Calculated properties

PET-OMat-S (machine-learned potential) run on PbGe3 (P-4m2) finished: unit cell volume = 114.2 Å³, number of formula units Z = 1
PET-OMat-S (machine-learned potential) run on LaAl3 (Pm-3m) finished: volume of the unit cell = 88.06 Å³, number of formula units Z = 1
DFT (r2SCAN) run on CuSc3O5 (P21/m) finished: unit cell volume (36 atoms) = 435.6 Å³
DFT-PBEsol run on Sc4AlN5 (R-3m) finished: unit cell volume (hexagonal axes) = 317.1 Å³, number of formula units Z = 3
DFT-PBEsol run on CoFe (Pmm2) finished: unit cell volume = 87.44 Å³, number of atoms in the cell = 8
DFT (r2SCAN) run on Sc3Ir4Zn (P4/mmm) finished: unit-cell volume (8 atoms) = 126.2 Å³
HSEsol run on CaAl2Se4 (R-3m) finished: cell volume (hexagonal axes, 21 atoms) = 539.1 Å³, volume per atom = 25.67 Å³
DFT-PBEsol run on AgGa3P2Se2 (P-4m2) finished: unit-cell volume (8 atoms) = 177.1 Å³
LDA+SOC run on rock-salt magnesium selenide (Fm-3m) finished: unit-cell volume (8 atoms) = 157.3 Å³, volume per atom = 19.66 Å³
DFT (r2SCAN) run on ErWC2 (Pnma) finished: cell volume = 203.4 Å³, number of formula units Z = 4, volume per atom = 12.71 Å³
PBE+D3 run on face-centered cubic gold finished: cell volume (4 atoms) = 69.04 Å³, volume per atom = 17.26 Å³
SevenNet-0 (machine-learned potential) run on InAlNSb (P3m1) finished: cell volume V = 88.00 Å³, number of formula units Z = 1
DFT-PBEsol run on ZrAg3 (Pm-3m) finished: unit cell volume (4 atoms) = 73.53 Å³, volume per atom = 18.38 Å³
DFT-PBE run on Ca2HfO4 (Pbam) finished: cell volume (Z = 2) = 187.5 Å³, volume per atom = 13.39 Å³
DFT (r2SCAN) run on LiMgCd (Pnma) finished: volume of the conventional unit cell (Z = 4) = 236.8 Å³
PET-OMat-S (machine-learned potential) run on V4InGaC2 (P-6m2) finished: unit cell volume (8 atoms) = 101.9 Å³, volume per atom = 12.74 Å³
DFT (r2SCAN) run on EuFe2P2 (I4/mmm) finished: unit cell volume (Z = 2) = 165.7 Å³
PET-OMAD-S (machine-learned potential) run on alpha-quartz silica (P3221) finished: unit-cell volume = 116.1 Å³, number of formula units Z = 3, volume per atom = 12.90 Å³
DFT (r2SCAN) run on ZrNb2O7 (Cm) finished: unit cell volume (Z = 6) = 853.2 Å³
DFT (r2SCAN) run on Pd5SnSe2 (I4/mmm) finished: volume of the conventional unit cell (Z = 2) = 299.4 Å³, volume per atom = 18.71 Å³
r2SCAN+rVV10 run on C12H16AgClN4O6 (P-421c) finished: cell volume V (Z = 2) = 847.2 Å³
DFT (r2SCAN) run on YInS3 (R3c) finished: conventional cell volume (hexagonal axes) = 718.2 Å³, number of atoms in the cell = 30
DFT-PBEsol run on RbRhS2 (R-3m) finished: conventional cell volume (hexagonal axes) = 244.7 Å³, number of atoms in the cell = 12
r2SCAN+D4 run on Sb4Te (R-3m) finished: unit-cell volume (hexagonal axes) = 3677 Å³, number of atoms in the cell = 120, volume per atom = 30.64 Å³
AM05 run on V3Al (P4/mmm) finished: cell volume V = 54.10 Å³, number of atoms in the cell = 4
SevenNet-0 (machine-learned potential) run on AlBN2 (R3m) finished: unit cell volume (hexagonal axes) = 199.1 Å³, number of atoms in the cell = 24, volume per atom = 8.295 Å³
rVV10 run on ZrSe (P4/nmm) finished: unit-cell volume (4 atoms) = 85.65 Å³
PET-OMat-S (machine-learned potential) run on TaRhRuCu (F-43m) finished: conventional cell volume = 232.0 Å³, number of atoms in the cell = 16
DFT (r2SCAN) run on TiTaAl6 (P4/mmm) finished: unit cell volume = 125.2 Å³, number of atoms in the cell = 8
DFT-PBE run on Ti2SiGe (C2/m) finished: cell volume V = 123.7 Å³, number of atoms in the cell = 8
DFT (r2SCAN) run on Cs2InGaTe4 (I-42m) finished: volume of the unit cell = 629.8 Å³, number of formula units Z = 2, volume per atom = 39.36 Å³
MACE-MPA-0 (machine-learned potential) run on PtCoGeSi (P4mm) finished: cell volume V (Z = 1) = 55.37 Å³